DFT results

Formula  Symmetry  Functional  Remark  Result
cubic TiPbO₃  -  DFT-PBEsol  -  cell volume V 60.10 Å³; number of atoms in the cell 5
orthorhombic AlB₇As₈  Imm2  DFT (LDA)  -  cell volume V (32 atoms) 595.2 Å³
tetragonal GeSb₂Te₄  I4̄m2  DFT (LDA)  -  cell volume V (Z = 2) 427.6 Å³
NaLi2As  P63/mmc  DFT (r2SCAN)  -  cell volume V (Z = 2) 155.0 Å³
Ti2Ru4Ni2Al3Si  I4mm  DFT-PBEsol  -  cell volume V (Z = 2) 311.5 Å³
tetragonal Pb₃PdP₄  I4̄2m  SG4  -  cell volume V (16 atoms) 416.1 Å³
monoclinic Be₂Si₂As₃P  Pm  hybrid DFT (HSE06)  -  cell volume V (8 atoms) 146.6 Å³
tetragonal Mo₄W₃  I4/mmm  hybrid DFT (HSE06)  -  cell volume V 218.1 Å³; number of formula units Z 2
hexagonal MgSnSeTe  P6₃mc  PET-OMat-S (machine-learned potential)  -  cell volume V 258.9 Å³; number of atoms in the cell 8
tetragonal TaTi₄C₅  I4/m  DFT (r2SCAN)  -  cell volume V 207.0 Å³; number of atoms in the cell 20
triclinic PdNiBa₂O₅  P1  r2SCAN+U  -  cell volume V (18 atoms) 287.8 Å³
monoclinic NaLuSi₂O₈H₄  C2  r2SCAN+rVV10  -  cell volume V 290.9 Å³; number of atoms in the cell 32
Rb2SiH6  Fm-3m  MACE-MPA-0 (machine-learned potential)  -  cell volume V (36 atoms) 523.8 Å³
monoclinic EuRbPSe₄  P2₁/m  r2SCAN+rVV10  -  cell volume V 413.0 Å³; number of atoms in the cell 14
tetragonal IrMg₂BaGe  P4/mmm  DFT (r2SCAN)  -  cell volume V (Z = 1) 123.4 Å³; volume per atom 24.68 Å³
cubic Ag₃TiSe₄  P4̄3m  DFT-PBEsol  -  cell volume V (8 atoms) 227.1 Å³
trigonal Hg₂TlCsSb₂  P3̄m1  DFT (r2SCAN)  -  cell volume V 218.3 Å³; number of atoms in the cell 6
orthorhombic SnZrO₄  Pnc2  rSCAN  -  cell volume V 145.9 Å³; number of formula units Z 2; volume per atom 12.16 Å³
LaZrNO2  I212121  DFT (r2SCAN)  -  cell volume V 283.5 Å³; number of formula units Z 4; volume per atom 14.17 Å³
rhombohedral CdCuGe₂O₆  R3  DFT (LDA)  doubtful  cell volume V (hexagonal axes) 310.8 Å³; number of atoms in the cell 30
rock-salt PbTe  Fm3̄m  revTPSS  -  cell volume V 274.7 Å³; number of formula units Z 4; volume per atom 34.34 Å³
YGa3B3  R3m  MACE-MPA-0 (machine-learned potential)  -  cell volume V (hexagonal axes) 356.9 Å³; number of atoms in the cell 21
cubic Mg₂Ge  -  PET-OMat-S (machine-learned potential)  -  cell volume V (12 atoms) 263.5 Å³
rhombohedral Sn₃Pt₃LaBa₂  R32  MS-PBEl  -  cell volume V (hexagonal axes) 751.3 Å³; number of atoms in the cell 27
orthorhombic La₂Cd  Cmcm  rev-vdW-DF2  -  cell volume V (12 atoms) 395.7 Å³
hexagonal GaCr₂C  P6₃/mmc  LAK  -  cell volume V (Z = 2) 99.28 Å³; volume per atom 12.41 Å³
monoclinic Al₂Cu₃Ag₃  Pm  DFT (LDA)  -  cell volume V 109.6 Å³; number of atoms in the cell 8
AlGa5Si6P6  Cm  DFT-PBEsol  -  cell volume V (36 atoms) 724.1 Å³
orthorhombic NiTbC₂  Amm2  DFT (r2SCAN)  -  cell volume V (8 atoms) 97.36 Å³; volume per atom 12.17 Å³
orthorhombic GeS  Pca2₁  vdW-DF3-opt2  -  cell volume V (8 atoms) 166.7 Å³
tetragonal InZn₅Te  P4/mmm  hybrid DFT (HSE06)  -  cell volume V (Z = 1) 142.0 Å³
Pb2TeS  P4/mmm  DFT (LDA)  -  cell volume V 114.3 Å³; number of atoms in the cell 4